## γ-cobalt orthosilicate
r²SCAN+U results
field gradient Vzz (O): 8.03 ×10²¹ V/m²
field gradient's asymmetry (O): 0.01
quadrupole coupling size (O): 4.97 MHz
highest NQR line (O): 1.49 MHz

## orthorhombic Ca2ZnSb in Amm2
r²SCAN+rVV10 results
field gradient Vzz (Zn): 2.28 ×10²¹ V/m²
field gradient's asymmetry (Zn): 0.63
quadrupole coupling size (Zn): 6.74 MHz
highest NQR line (Zn): 1.89 MHz
field gradient Vzz (Sb): -9.88 ×10²¹ V/m²
field gradient's asymmetry (Sb): 0.13

## rhombohedral Tl2SrSe2 in R-3m
r²SCAN+rVV10 results
field gradient Vzz (Se): -2.22 ×10²¹ V/m²
field gradient's asymmetry (Se): 0.00

## monoclinic C5H3Cl2HgI2N in C2/c
r²SCAN+rVV10 results
field gradient Vzz (N): -7.40 ×10²¹ V/m²
field gradient's asymmetry (N): 0.26
quadrupole coupling size (N): 3.66 MHz
highest NQR line (N): 2.98 MHz

## monoclinic C3H3CsN2O3S in P2_1/c
r²SCAN+rVV10 results
field gradient Vzz (Cs): -3.68 ×10²¹ V/m²
field gradient's asymmetry (Cs): 0.93
quadrupole coupling size (Cs): 0.306 MHz
highest NQR line (Cs): 0.059 MHz
field gradient Vzz (S): -0.99 ×10²¹ V/m²
field gradient's asymmetry (S): 0.58

## monoclinic C14H16Ag2F6N6O8S2 in C2/m
r²SCAN+rVV10 results
field gradient Vzz (Ag): -15.6 ×10²¹ V/m²
field gradient's asymmetry (Ag): 0.75
field gradient Vzz (S): 2.20 ×10²¹ V/m²
field gradient's asymmetry (S): 0.03
quadrupole coupling size (S): 3.70 MHz
highest NQR line (S): 1.85 MHz

## PbInNpBr6 in P-31c
r²SCAN+U results
field gradient Vzz (Br): -11.5 ×10²¹ V/m²
field gradient's asymmetry (Br): 0.45
quadrupole coupling size (Br): 85.6 MHz
highest NQR line (Br): 44.2 MHz

## hexagonal SmAuIn in P-62m
r²SCAN results
field gradient Vzz (In): -5.66 ×10²¹ V/m²
field gradient's asymmetry (In): 0.36
quadrupole coupling size (In): 106 MHz
highest NQR line (In): 17.4 MHz

## hexagonal CoNi3Rh3 in P6_3/m
r²SCAN results
field gradient Vzz (Co): -0.55 ×10²¹ V/m²
field gradient's asymmetry (Co): 0.00
quadrupole coupling size (Co): 5.55 MHz
highest NQR line (Co): 1.19 MHz
field gradient Vzz (Ni): 1.39 ×10²¹ V/m²
field gradient's asymmetry (Ni): 0.75

## orthorhombic BaHgGeS4 in Ama2
r²SCAN+rVV10 results
field gradient Vzz (Ba): 5.58 ×10²¹ V/m²
field gradient's asymmetry (Ba): 0.91
quadrupole coupling size (Ba): 31.8 MHz
highest NQR line (Ba): 18.0 MHz
field gradient Vzz (Ge): -3.57 ×10²¹ V/m²
field gradient's asymmetry (Ge): 0.53

## orthorhombic CsRbP3 in Fmmm
r²SCAN+rVV10 results
field gradient Vzz (Cs): 5.85 ×10²¹ V/m²
field gradient's asymmetry (Cs): 0.55
quadrupole coupling size (Cs): 0.485 MHz
highest NQR line (Cs): 0.101 MHz
field gradient Vzz (Rb): 3.89 ×10²¹ V/m²
field gradient's asymmetry (Rb): 0.31

## LaSc2Al in P4/mmm
r²SCAN results
field gradient Vzz (La): -14.0 ×10²¹ V/m²
field gradient's asymmetry (La): 0.02
quadrupole coupling size (La): 69.9 MHz
highest NQR line (La): 15.0 MHz
field gradient Vzz (Sc): -0.03 ×10²¹ V/m²
field gradient Vzz (Al): -1.45 ×10²¹ V/m²